Computed values

Within DFT (r2SCAN), IrLiCsF6 (P312, No. 149) is found to have an electron effective mass for density of states calculations of 14 m₀, a 300 K effective density of conduction-band states NC of 1.3e+21 cm^-3, a spacing of the two lowest conduction bands in the spin channel of the CBM of 2.78 eV, an energy separation to the opposite-spin conduction band minimum of 2.63 eV, a hole eff. mass of 40 m₀ and a m*_DOS,h of 14 m₀.
Within r2SCAN+rVV10, Rb3As2Br6Cl3 (P-3m1, No. 164) is found to have an electron effective mass for density of states calculations of 0.37 m₀, a 300 K effective density of conduction-band states NC of 5.6e+18 cm^-3, an energy distance from the lowest conduction band to the next of 0.77 eV, a hole eff. mass of 1.0 m₀, a m*_DOS,h of 2.7 m₀ and a valence-band effective DOS at 300 K of 1.1e+20 cm^-3.
Within r2SCAN+U, PbFeGe3O7(OH)2·H2O (P21/m) is found to have an electron effective mass for density of states calculations of 0.97 m₀, a 300 K effective density of conduction-band states NC of 2.4e+19 cm^-3, a spacing of the two lowest conduction bands in the spin channel of the CBM of 0.00 eV, a m*_DOS,h of 30 m₀, a valence-band effective DOS at 300 K of 4.1e+21 cm^-3 and a ΔE to next VB (same spin) of 0.00 eV.
Within DFT (r2SCAN), Er2BaSi3O10 (P21/m, No. 11) is found to have an electron effective mass for density of states calculations of 0.46 m₀, a 300 K effective density of conduction-band states NC of 7.9e+18 cm^-3, an energy distance from the lowest conduction band to the next of 0.52 eV, a hole eff. mass of 7.4 m₀, a m*_DOS,h of 8.1 m₀ and a valence-band effective DOS at 300 K of 5.7e+20 cm^-3.
K2SbClF6 (P1, No. 1) was studied in DFT (r2SCAN), where its electron effective mass for density of states calculations equals 0.96 m₀, its 300 K effective density of conduction-band states NC equals 2.4e+19 cm^-3, its energy distance from the lowest conduction band to the next equals 2.96 eV, its hole eff. mass equals 12 m₀, its m*_DOS,h equals 10 m₀ and its valence-band effective DOS at 300 K equals 8.4e+20 cm^-3.
Within DFT (r2SCAN), AuAsF6 (Ia-3) is found to have an electron effective mass for density of states calculations of 0.50 m₀, a 300 K effective density of conduction-band states NC of 8.9e+18 cm^-3, an energy distance from the lowest conduction band to the next of 2.17 eV, a hole eff. mass of 11 m₀, a m*_DOS,h of 22 m₀ and a valence-band effective DOS at 300 K of 2.6e+21 cm^-3.
Within DFT (r2SCAN), AlSrF5 (P212121, No. 19) is found to have an electron effective mass for density of states calculations of 0.52 m₀, a 300 K effective density of conduction-band states NC of 9.4e+18 cm^-3, an energy distance from the lowest conduction band to the next of 0.74 eV, a hole eff. mass of 7.9 m₀, a m*_DOS,h of 7.8 m₀ and a valence-band effective DOS at 300 K of 5.4e+20 cm^-3.
NpNa2K2S4 (C2/m, No. 12) was studied in r2SCAN+rVV10, where its electron effective mass for density of states calculations equals 11 m₀, its 300 K effective density of conduction-band states NC equals 9.7e+20 cm^-3, its spacing of the two lowest conduction bands in the spin channel of the CBM equals 0.00 eV, its hole eff. mass equals 5.7 m₀, its m*_DOS,h equals 6.4 m₀ and its valence-band effective DOS at 300 K equals 4e+20 cm^-3.
LaCa2SbO6 (P21/c, No. 14) was studied in DFT (r2SCAN), where its electron effective mass for density of states calculations equals 0.91 m₀, its 300 K effective density of conduction-band states NC equals 2.2e+19 cm^-3, its energy distance from the lowest conduction band to the next equals 0.21 eV, its hole eff. mass equals 2.5 m₀, its m*_DOS,h equals 2.8 m₀ and its valence-band effective DOS at 300 K equals 1.2e+20 cm^-3.
Within r2SCAN+rVV10, C4H6O2S2 (P-1, No. 2) is found to have an electron effective mass for density of states calculations of 10 m₀, a 300 K effective density of conduction-band states NC of 8.3e+20 cm^-3, an energy distance from the lowest conduction band to the next of 0.49 eV, a hole eff. mass of 8.1 m₀, a m*_DOS,h of 7.8 m₀ and a valence-band effective DOS at 300 K of 5.4e+20 cm^-3.
Within r2SCAN+rVV10, Na8As2Po (Immm) is found to have an electron effective mass for density of states calculations of 0.10 m₀, a 300 K effective density of conduction-band states NC of 8.3e+17 cm^-3, an energy distance from the lowest conduction band to the next of 1.85 eV, a hole eff. mass of 0.81 m₀, a m*_DOS,h of 1.7 m₀ and a valence-band effective DOS at 300 K of 5.5e+19 cm^-3.
Within r2SCAN+U, MnBiCa2O6 (P21/m, No. 11) is found to have an electron effective mass for density of states calculations of 2.3 m₀, a 300 K effective density of conduction-band states NC of 8.5e+19 cm^-3, a spacing of the two lowest conduction bands in the spin channel of the CBM of 0.67 eV, a hole eff. mass of 2.8 m₀, a m*_DOS,h of 3.0 m₀ and a valence-band effective DOS at 300 K of 1.3e+20 cm^-3.
MnRbIO6 (P312, No. 149) was studied in DFT (r2SCAN), where its electron effective mass for density of states calculations equals 3.4 m₀, its 300 K effective density of conduction-band states NC equals 1.6e+20 cm^-3, its spacing of the two lowest conduction bands in the spin channel of the CBM equals 0.37 eV, its m*_DOS,h equals 24 m₀, its valence-band effective DOS at 300 K equals 2.9e+21 cm^-3 and its ΔE to next VB (same spin) equals 0.19 eV.
Be4FeSi (F-43m, No. 216) was studied in DFT (r2SCAN), where its electron effective mass for density of states calculations equals 3.7 m₀, its 300 K effective density of conduction-band states NC equals 1.8e+20 cm^-3, its energy distance from the lowest conduction band to the next equals 1.56 eV, its hole eff. mass equals 1.4 m₀, its m*_DOS,h equals 4.7 m₀ and its valence-band effective DOS at 300 K equals 2.6e+20 cm^-3.
Within r2SCAN+rVV10, RbNaSr2Br6 (R3) is found to have an electron effective mass for density of states calculations of 0.37 m₀, a 300 K effective density of conduction-band states NC of 5.7e+18 cm^-3, an energy distance from the lowest conduction band to the next of 1.25 eV, a hole eff. mass of 7.4 m₀, a m*_DOS,h of 14 m₀ and a valence-band effective DOS at 300 K of 1.3e+21 cm^-3.
Within r2SCAN+rVV10, EuAt2 (P-3m1, No. 164) is found to have an electron effective mass for density of states calculations of 2.8 m₀, a 300 K effective density of conduction-band states NC of 1.2e+20 cm^-3, a spacing of the two lowest conduction bands in the spin channel of the CBM of 0.55 eV, a hole eff. mass of 17 m₀, a m*_DOS,h of 15 m₀ and a valence-band effective DOS at 300 K of 1.4e+21 cm^-3.
KGeBr3 (P21/m, No. 11) was studied in r2SCAN+rVV10, where its electron effective mass for density of states calculations equals 0.93 m₀, its 300 K effective density of conduction-band states NC equals 2.3e+19 cm^-3, its energy distance from the lowest conduction band to the next equals 0.07 eV, its hole eff. mass equals 2.7 m₀, its m*_DOS,h equals 6.5 m₀ and its valence-band effective DOS at 300 K equals 4.1e+20 cm^-3.
Within DFT (r2SCAN), MoPu4O10 (R-3m, No. 166) is found to have an electron effective mass for density of states calculations of 11 m₀, a 300 K effective density of conduction-band states NC of 9.7e+20 cm^-3, a spacing of the two lowest conduction bands in the spin channel of the CBM of 0.00 eV, a hole eff. mass of 4.9 m₀, a m*_DOS,h of 4.2 m₀ and a valence-band effective DOS at 300 K of 2.1e+20 cm^-3.
Within DFT (r2SCAN), GaMnCs2H6 (P-3m1, No. 164) is found to have an electron effective mass for density of states calculations of 4.2 m₀, a 300 K effective density of conduction-band states NC of 2.2e+20 cm^-3, an energy distance from the lowest conduction band to the next of 0.00 eV, a hole eff. mass of 6.1 m₀, a m*_DOS,h of 9.7 m₀ and a valence-band effective DOS at 300 K of 7.6e+20 cm^-3.
Within r2SCAN+rVV10, KSr2LaSe4 (P2/m) is found to have an electron effective mass for density of states calculations of 0.74 m₀, a 300 K effective density of conduction-band states NC of 1.6e+19 cm^-3, an energy distance from the lowest conduction band to the next of 1.22 eV, a hole eff. mass of 1.1 m₀, a m*_DOS,h of 1.6 m₀ and a valence-band effective DOS at 300 K of 5.3e+19 cm^-3.
CeLi2KCl6 (R3, No. 146) was studied in r2SCAN+U, where its electron effective mass for density of states calculations equals 41 m₀, its 300 K effective density of conduction-band states NC equals 6.6e+21 cm^-3, its spacing of the two lowest conduction bands in the spin channel of the CBM equals 0.00 eV, its energy separation to the opposite-spin conduction band minimum equals 0.84 eV, its m*_DOS,h equals 27 m₀ and its valence-band effective DOS at 300 K equals 3.5e+21 cm^-3.
Within r2SCAN+U, HoCu3Fe4O12 (Im-3) is found to have an electron effective mass for density of states calculations of 28 m₀, a 300 K effective density of conduction-band states NC of 3.8e+21 cm^-3, a spacing of the two lowest conduction bands in the spin channel of the CBM of 0.00 eV, a hole eff. mass of 2.3 m₀, a m*_DOS,h of 4.5 m₀ and a valence-band effective DOS at 300 K of 2.4e+20 cm^-3.
Within r2SCAN+U, Ni5SbP6O24 (R3, No. 146) is found to have an electron effective mass for density of states calculations of 4.5 m₀, a 300 K effective density of conduction-band states NC of 2.4e+20 cm^-3, a spacing of the two lowest conduction bands in the spin channel of the CBM of 0.14 eV, a hole eff. mass of 31 m₀, a m*_DOS,h of 17 m₀ and a valence-band effective DOS at 300 K of 1.8e+21 cm^-3.
Within r2SCAN+rVV10, K2AcPuTe4 (P2/m) is found to have an electron effective mass for density of states calculations of 9.5 m₀, a 300 K effective density of conduction-band states NC of 7.3e+20 cm^-3, a spacing of the two lowest conduction bands in the spin channel of the CBM of 0.02 eV, a hole eff. mass of 2.0 m₀, a m*_DOS,h of 1.8 m₀ and a valence-band effective DOS at 300 K of 6.3e+19 cm^-3.
Cs2Ce(PO4)2 (P-3m1) was studied in DFT (r2SCAN), where its electron effective mass for density of states calculations equals 38 m₀, its 300 K effective density of conduction-band states NC equals 5.9e+21 cm^-3, its energy distance from the lowest conduction band to the next equals 0.12 eV, its hole eff. mass equals 6.4 m₀, its m*_DOS,h equals 17 m₀ and its valence-band effective DOS at 300 K equals 1.7e+21 cm^-3.
UHSeS (R3m, No. 160) was studied in r2SCAN+rVV10, where its electron effective mass for density of states calculations equals 14 m₀, its 300 K effective density of conduction-band states NC equals 1.2e+21 cm^-3, its spacing of the two lowest conduction bands in the spin channel of the CBM equals 0.17 eV, its energy separation to the opposite-spin conduction band minimum equals 0.68 eV, its hole eff. mass equals 5.2 m₀ and its m*_DOS,h equals 5.3 m₀.
Within r2SCAN+rVV10, Ra2TeS (R-3m, No. 166) is found to have an electron effective mass for density of states calculations of 1.1 m₀, a 300 K effective density of conduction-band states NC of 2.7e+19 cm^-3, an energy distance from the lowest conduction band to the next of 2.40 eV, a hole eff. mass of 1.0 m₀, a m*_DOS,h of 1.9 m₀ and a valence-band effective DOS at 300 K of 6.4e+19 cm^-3.
Within DFT (r2SCAN), PbAl2Se4O12 (P1, No. 1) is found to have an electron effective mass for density of states calculations of 2.8 m₀, a 300 K effective density of conduction-band states NC of 1.2e+20 cm^-3, an energy distance from the lowest conduction band to the next of 0.34 eV, a hole eff. mass of 3.4 m₀, a m*_DOS,h of 3.7 m₀ and a valence-band effective DOS at 300 K of 1.8e+20 cm^-3.
Within DFT (r2SCAN), Ruddlesden–Popper Ta2SrLi2O7 (I4/mmm, No. 139) is found to have an electron effective mass for density of states calculations of 1.2 m₀, a 300 K effective density of conduction-band states NC of 3.2e+19 cm^-3, an energy distance from the lowest conduction band to the next of 0.10 eV, a hole eff. mass of 2.5 m₀, a m*_DOS,h of 3.6 m₀ and a valence-band effective DOS at 300 K of 1.7e+20 cm^-3.
Ga2CdBr2Cl6 (P-3, No. 147) was studied in r2SCAN+rVV10, where its electron effective mass for density of states calculations equals 0.47 m₀, its 300 K effective density of conduction-band states NC equals 8e+18 cm^-3, its energy distance from the lowest conduction band to the next equals 1.39 eV, its hole eff. mass equals 4.2 m₀, its m*_DOS,h equals 7.1 m₀ and its valence-band effective DOS at 300 K equals 4.7e+20 cm^-3.
Rb3Co2F9 (C2) was studied in r2SCAN+U, where its electron effective mass for density of states calculations equals 19 m₀, its 300 K effective density of conduction-band states NC equals 2.2e+21 cm^-3, its spacing of the two lowest conduction bands in the spin channel of the CBM equals 0.15 eV, its m*_DOS,h equals 28 m₀, its valence-band effective DOS at 300 K equals 3.7e+21 cm^-3 and its ΔE to next VB (same spin) equals 0.09 eV.
Within DFT (r2SCAN), Sr2PdUO6 (C2/m) is found to have an electron effective mass for density of states calculations of 4.7 m₀, a 300 K effective density of conduction-band states NC of 2.5e+20 cm^-3, an energy distance from the lowest conduction band to the next of 0.03 eV, a hole eff. mass of 2.7 m₀, a m*_DOS,h of 3.9 m₀ and a valence-band effective DOS at 300 K of 1.9e+20 cm^-3.